First-principles data

Formula, Space group, Functional, Result
rhombohedral CsKBrI, R3m, PBEsol+D3, elastic stiffness constant C13 13.44 GPa; elastic stiffness constant C33 21.77 GPa; elastic stiffness constant C44 12.79 GPa; Poisson's ratio (Voigt–Reuss–Hill average) 0.298; longitudinal sound velocity v_l (polycrystalline) 2.647 km s⁻¹; transverse acoustic velocity v_T in polycrystalline form 1.420 km s⁻¹
Ce2Ir3PdSi4, P-4m2, DFT-PBEsol, elastic stiffness constant C13 150.3 GPa; elastic stiffness constant C33 271.3 GPa; elastic stiffness constant C44 78.34 GPa; maximum site-projected spin moment 0.278 μ_B; Poisson's ratio (Voigt–Reuss–Hill average) 0.351; longitudinal sound velocity v_l (polycrystalline) 4.897 km s⁻¹
Al2ScGaN4, R3m, DFT-PBEsol, elastic stiffness constant C13 87.83 GPa; elastic stiffness constant C33 544.1 GPa; elastic stiffness constant C44 133.2 GPa; Poisson's ratio (Voigt–Reuss–Hill average) 0.229; longitudinal sound velocity v_l (polycrystalline) 9.473 km s⁻¹; transverse acoustic velocity v_T in polycrystalline form 5.618 km s⁻¹
tetragonal Nb2VMo, P4/mmm, DFT-PBEsol, "elastic stiffness constant C13 149.9 GPa; elastic stiffness constant C33 317.4 GPa; elastic stiffness constant C44 21.41 GPa; free-carrier plasma energy averaged over all directions 7.639 eV; Drude ħω_p (ab-plane component) 7.514 eV; ħω_p,c 7.882 eV"
trigonal SrAt2, P-3m1, rev-vdW-DF2, elastic stiffness constant C13 7.11 GPa; elastic stiffness constant C33 16.12 GPa; elastic stiffness constant C44 5.15 GPa; Poisson's ratio (Voigt–Reuss–Hill average) 0.281
rhombohedral C5P4, R3c, r2SCAN+D3(BJ), elastic stiffness constant C13 2.82 GPa; elastic stiffness constant C33 16.88 GPa; elastic stiffness constant C44 4.89 GPa; Poisson's ratio (Voigt–Reuss–Hill average) 0.256
tetragonal Rb2CdO2, I4/mmm, DFT-PBEsol, elastic stiffness constant C13 22.20 GPa; elastic stiffness constant C33 77.83 GPa; elastic stiffness constant C44 8.15 GPa; Poisson's ratio (Voigt–Reuss–Hill average) 0.315; longitudinal sound velocity v_l (polycrystalline) 3.177 km s⁻¹; transverse acoustic velocity v_T in polycrystalline form 1.651 km s⁻¹
tetragonal HgZn4STe4, I-4, DFT-PBEsol, elastic stiffness constant C13 42.68 GPa; elastic stiffness constant C33 72.64 GPa; elastic stiffness constant C44 31.33 GPa; Poisson's ratio (Voigt–Reuss–Hill average) 0.307; longitudinal sound velocity v_l (polycrystalline) 3.675 km s⁻¹; transverse acoustic velocity v_T in polycrystalline form 1.938 km s⁻¹